First-principles data

Q: What does r2SCAN+U give for Mo<sub>2</sub>O<sub>11</sub>V<sub>2</sub> (space group P1, triclinic) (remark: without LO-TO splitting)?
A: The highest Γ-point phonon frequency is 1066 1/cm.

Q: What does r2SCAN give for B<sub>5</sub>NiV<sub>3</sub> (space group Cmcm, orthorhombic)?
A: The energy relative to the most stable decomposition products is 43 meV/atom and the density of states at the Fermi energy is 0.48 per eV per atom.

Task: estimate the r2SCAN result for CrNb<sub>2</sub> (space group I4/mmm, tetragonal).
Answer: Nb magnetic moment -0.13 μB and Cr magnetic moment 0.63 μB

Task: estimate the HSE06 + spin-orbit coupling result for hole carriers in GeS<sub>2</sub> (space group I-42d, tetragonal).
Answer: Seebeck coefficient at 300 K and a carrier concentration of 1e+18 cm⁻³ 529 uV/K, Seebeck coefficient at 300 K and a carrier concentration of 1e+19 cm⁻³ 341 uV/K, Seebeck coefficient at 300 K and a carrier concentration of 1e+20 cm⁻³ 208 uV/K and Seebeck coefficient at 300 K and a carrier concentration of 1e+21 cm⁻³ 134 uV/K

Q: What does r2SCAN + spin-orbit coupling give for Br<sub>2</sub>CN<sub>2</sub>SrYb (space group Cm, monoclinic)?
A: The r2SCAN band gap with spin-orbit coupling is 0.41 eV.

Task: estimate the r2SCAN result for La4Pd12Ga (space group Im-3m).
Answer: shortest Pd–Ga bond length 2.48 Å, shortest Pd–Pd distance 2.82 Å and shortest La–Pd bond length 3.04 Å

Q: What does r2SCAN+rVV10 give for a Pd(001) coating on Li<sub>3</sub>PO<sub>4</sub>(010) (lithiophosphate type)?
A: The interlayer distance at the interface is 2.32 Å.

Q: What does r2SCAN give for calcite-type BGaO<sub>3</sub> (space group R-3c, rhombohedral)?
A: The G is 116 GPa and the Young's modulus (Y) is 294 GPa.

Q: What does r2SCAN+U give for AgTiO2 (space group Pmmn)?
A: The net spin moment is 0.01 μ_B/atom.

Q: What does r2SCAN give for Hf<sub>2</sub>NbPt (space group P4/mmm, tetragonal)?
A: The bulk modulus is 164 GPa.

Q: What does HSE06 + spin-orbit coupling give for the In<sub>0.4375</sub>Ga<sub>0.5625</sub>As<sub>0.6875</sub>P<sub>0.3125</sub>–In<sub>0.4375</sub>Ga<sub>0.5625</sub>As<sub>0.8125</sub>P<sub>0.1875</sub> heterointerface, (001) orientation, at the in-plane lattice constant of InAs<sub>0.0625</sub>P<sub>0.9375</sub>?
A: The conduction band lineup (In<sub>0.4375</sub>Ga<sub>0.5625</sub>As<sub>0.8125</sub>P<sub>0.1875</sub> measured from In<sub>0.4375</sub>Ga<sub>0.5625</sub>As<sub>0.6875</sub>P<sub>0.3125</sub>) is -0.084 eV, the valence band lineup (In<sub>0.4375</sub>Ga<sub>0.5625</sub>As<sub>0.6875</sub>P<sub>0.3125</sub> measured from In<sub>0.4375</sub>Ga<sub>0.5625</sub>As<sub>0.8125</sub>P<sub>0.1875</sub>) is -0.016 eV, the computed energy gap of In<sub>0.4375</sub>Ga<sub>0.5625</sub>As<sub>0.6875</sub>P<sub>0.3125</sub> is 0.828 eV and the computed energy gap of In<sub>0.4375</sub>Ga<sub>0.5625</sub>As<sub>0.8125</sub>P<sub>0.1875</sub> is 0.728 eV.

Q: What does HSE06 give for SrBiCuS3 (space group Pnma)?
A: The computed smallest direct gap is 1.95 eV, the computed band gap in the presence of spin-orbit coupling is 1.39 eV and the computed minimum direct band gap with spin-orbit coupling is 1.39 eV.

Task: estimate the HSE06 result for an Al monovacancy in defect-spinel Al<sub>2</sub>S<sub>3</sub> (8e site (0, 0.25, 0.2)).
Answer: transition level ε(3+/+) measured from the VBM 0.20 eV, transition level ε(3+/+) measured down from the CBM 2.38 eV, transition level ε(+/3-) measured from the VBM 0.87 eV and transition level ε(+/3-) measured down from the CBM 1.72 eV

Q: What does r2SCAN+rVV10 give for Cs<sub>2</sub>PaPu<sub>2</sub>Se<sub>6</sub> (space group C2/m, monoclinic)?
A: The net spin moment is 0.00 μ_B/atom.

Q: What does r2SCAN+rVV10 give for Bi<sub>2</sub>LaRh (space group C2/c, monoclinic)?
A: The V<sub>zz</sub> at the La nucleus is 7.11 ×10²¹ V/m², the η of the EFG at La is 0.77, the absolute value of the nuclear quadrupole coupling constant of lanthanum is 35.4 MHz, the highest-frequency La NQR line is 7.10 MHz, the V<sub>zz</sub> at the Rh nucleus is 4.00 ×10²¹ V/m² and the η of the EFG at Rh is 0.43.

Q: What does r2SCAN give for Ti2Se3 (space group C2/m)?
A: The avg. Bader vol. (Ti) is 10.3 Å^3 and the avg. Bader vol. (Se) is 27.6 Å^3.